DFT results

Formula	Space group	System	Method	Result	experiment
Fe-Ga compound FeGa3	No. 136	(100) surface plane, half a plane of Ga termination above FeGa2, from the bulk band edges	DFT-r2SCAN	surface ionization potential 4.64 eV	-
potassium lithium molybdenum oxide KLiMoO4	No. 9	-	DFT-r2SCAN	magnitude of e²qQ/h at the Li site 0.058 MHz; highest-frequency Li NQR line 0.029 MHz; principal EFG component Vzz at the Mo site 1.14 ×10²¹ V/m²; electric field gradient asymmetry η at the molybdenum nucleus 0.63; magnitude of e²qQ/h at the Mo site 0.606 MHz; highest-frequency Mo NQR line 0.170 MHz	-
lithium rhodium titanium oxide Li4RhTiO6	No. 5	-	DFT-HSE06	calculated bandgap 1.67 eV	-
La7BBr12	No. 148	-	r²SCAN+rVV10	net spin moment 0.00 μB per atom	-
Y7AuSe5	Cmcm	-	r²SCAN+rVV10	mean atoms-in-molecules (AIM) charge on Y 1.58 e; mean atoms-in-molecules (AIM) charge on Au -2.73 e; mean atoms-in-molecules (AIM) charge on Se -1.67 e	-
ZrTiO3	P-1	-	r²SCAN+U	atomic volume 12.2 Å³/atom	-
AgCd2BO4	No. 121	-	PET-OMat-S (machine-learned potential)	elastic modulus C44 39.09 GPa; Poisson's ratio νH in the Hill approximation 0.395; longitudinal wave velocity of the polycrystalline aggregate 4.827 km s⁻¹; aggregate shear-wave velocity VS 2.011 km s⁻¹; Debye temperature derived from elastic moduli 288.4 K	-
La6OsI10	P-1	-	r²SCAN+rVV10 shifted to the HSE06 gap	refractive index n (λ → ∞) 2.61; clamped-ion dielectric permittivity ε(∞) 6.83; index of refraction at 589 nm 2.23; optical anisotropy Δn in the long-wavelength limit 0.203; Δn at 589 nm 0.426; energy at which direct absorption first reaches 1 per micrometre 0.80 eV	-
iron gold indium oxide FeAu2InO6	No. 15	-	r²SCAN+U	calculated Eg (direct) 1.19 eV; calculated electronic band gap Eg with SOC included 1.16 eV	-
Sr2Ca7(O2)(OH)16	No. 12	-	DFT-r2SCAN	atomic volume 11.5 Å³/atom	-
strontium chromium fluoride SrCrF5	No. 14	-	r²SCAN+U	mean-field critical temperature 4.1 K; ΘCW -3.3 K	SrCrF5 (phase not stated): Curie-Weiss temperature -18 K (magnetic susceptibility)
barite (BaSO4)	-	-	DFT-r2SCAN	density 4.45 g/cm³; decomposition energy (negative if stable) -157 meV per atom; cohesive energy per atom 5.18 eV atom⁻¹	density 4.5 g/cm³ (barite, pure), cohesive energy 2929 kJ/mol (298 K, enthalpy of atomisation at 298.15 K)
PtSbAs	No. 14	-	DFT-r2SCAN	interband imaginary permittivity ε″ at 0.5 eV 4.9; interband imaginary permittivity ε″ at 0.75 eV 6.7; interband imaginary permittivity ε″ at 1 eV 6.3; interband imaginary permittivity ε″ at 1.25 eV 15; interband imaginary permittivity ε″ at 1.5 eV 21; interband imaginary permittivity ε″ at 2 eV 25	-
Pt-In compound Pt3In7	No. 229	-	DFT-r2SCAN	Pt root mean square displacement (1D RMSD) at 0 K 0.032 Å; In root mean square displacement (1D RMSD) at 0 K 0.040 Å	-
MoPt2GeSi2	No. 26	-	DFT-r2SCAN	bulk modulus 195 GPa	-
lithium manganese bromide LiMnBr4	No. 10	-	r²SCAN+U+rVV10	E_form -1.16 eV atom⁻¹	-